Computed values

formula & symmetry & system & functional & remark & result \\
\hline
KBaFe$_2$Cl$_8$ & P$\bar{1}$ & - & r²SCAN+U+rVV10 & - & formation energy per atom -1.71 eV atom⁻¹ \\
NaBeBi & P6$_3$/mmc & - & r2SCAN & - & ρ 5.413 g/cm^3; average nearest-neighbor distance 2.775 Å; lattice parameter a 4.264 Å; length of lattice vector c 9.388 Å; Bi-site bond length averaged over the 3 nearest neighbours 2.462 Å \\
Sr$_6$SnO$_8$ & Fm$\bar{3}$m & Cl-for-O substitution (Cl$_{O}$), Wyckoff position 24e (0.21, 0, 0), at the chemical potential limit most favorable to the defect & r²SCAN with HSE06 band edges & - & defect formation energy of the +1 charge state for E$_F$ at the valence band edge -2.15 eV; defect formation energy of the -1 charge state for E$_F$ at the valence band edge 4.53 eV \\
AlSnSbO$_6$ & P$\bar{3}$1c & antisite Sn on the Sb sublattice (Sn$_{Sb}$), under the most favorable growth conditions for the defect & r²SCAN with HSE06 band edges & further charges may be stable & defect formation energy of the 0 charge state for E$_F$ at the valence band edge 2.17 eV; defect formation energy of the -1 charge state for E$_F$ at the valence band edge 3.55 eV \\
C28H32O4S2 & P-1 & - & r²SCAN+rVV10 & - & hull distance 144 meV per atom; cohesive energy of the solid 4.84 eV atom⁻¹; ρ 1.39 g/cm^3 \\
PrBS$_3$ & Pna2$_1$ & - & r2SCAN & - & optical dielectric constant 6.08; ε$_0$ − ε$_∞$ 7.51; n 2.47; Δn 0.121; below-bandgap Fresnel reflectance 0.179; electronic polarizability α$_e$ 15.6 Å³ per formula unit \\
Na$_3$YU$_2$Te$_6$ & C2/m & - & r²SCAN+rVV10 & - & nearest-neighbour bond length d(Y–Te) 3.10 Å; nearest-neighbour bond length d(U–Te) 3.17 Å; nearest-neighbour bond length d(Na–Te) 3.20 Å \\
topaz-type Al$_2$GeO$_4$F$_2$ & - & - & r2SCAN & - & specific heat at constant volume at 298 K 0.665 J/g·K \\